P6/mmm VB2(10-11) on P63/mmc WS2(0001) / r²SCAN+rVV10 with HSE06 band edges (remark: this method failed a lab check: a barrier's change between two metals on one substrate) / electron barrier: 0.461 eV / hole barrier: 1.04 eV
CdSe(000-1) contacted by VN / r²SCAN with HSE06 band edges (remark: this method failed a lab check: a barrier's change between two contacts on one III–V crystal; this method failed a lab check: a barrier's change between two nitrides or other such compounds on Si or Ge) / electron barrier: 0.290 eV / hole barrier: 1.12 eV